Simulation summary

At the PBE level, Mo3Al3Si2Ge (C2) shows a unit cell volume of 264.3 Å³ and a number of atoms in the cell of 18. At the PET-OMat-S (machine-learned potential) level, Hf2RuN (Immm) shows a volume of the conventional unit cell (Z = 2) of 125.8 Å³ and a volume per atom of 15.73 Å³. At the EAM (force field) level, Co2PtAl (Pmmm) shows a unit-cell volume of 52.66 Å³ and a number of formula units Z of 1. According to LDA, rhombohedral Mg2SiGeSe6 (R3) has a unit cell volume (hexagonal axes) of 640.5 Å³, a number of atoms in the cell of 30 and a volume per atom of 21.35 Å³. At the LDA level, Mg2SSe (P-4m2) shows a cell volume of 94.00 Å³, a number of atoms in the cell of 4 and a volume per atom of 23.50 Å³. At the BLYP level, MgHg3S4 (P-43m) shows a cell volume of 219.9 Å³ and a number of formula units Z of 1. At the r2SCAN level, monoclinic RbGaCr2O8 (C2/m) shows a conventional cell volume of 373.7 Å³, a number of atoms in the cell of 24 and a volume per atom of 15.57 Å³. At the LDA level, orthorhombic AgGaSeS (I212121) shows a volume of the unit cell of 351.3 Å³, a number of atoms in the cell of 16 and a volume per atom of 21.95 Å³. At the r²SCAN+U level, cubic SrCaFeSnO6 (F-43m) shows a volume of the unit cell of 487.2 Å³, a number of formula units Z of 4 and a volume per atom of 12.18 Å³. At the PET-MAD-S 1.6 (machine-learned potential) level, triclinic Hf4Zr2S3 (P-1) shows a unit cell volume (Z = 1) of 177.0 Å³. At the r2SCAN level, rhombohedral Ca2RhAl (R3m) shows a unit cell volume (hexagonal axes, 12 atoms) of 346.0 Å³. At the PBE level, ψ-Au3In2 shows a conventional cell volume (Z = 1) of 109.9 Å³ and a volume per atom of 21.98 Å³. At the PBEsol level, tetragonal W2MoSi6 (I4/mmm) shows a cell volume V of 240.3 Å³ and a number of atoms in the cell of 18. At the r2SCAN level, rhombohedral InScO3 (R32) shows a cell volume V (hexagonal axes, Z = 6) of 367.3 Å³. At the HSE06 level, rhombohedral LiBaSr3B3N6 (R-3m) shows a conventional cell volume (hexagonal axes) of 642.4 Å³ and a number of formula units Z of 3. At the HSE06 level, orthorhombic MoWAu8 (Cmmm) shows a unit cell volume of 339.0 Å³, a number of formula units Z of 2 and a volume per atom of 16.95 Å³.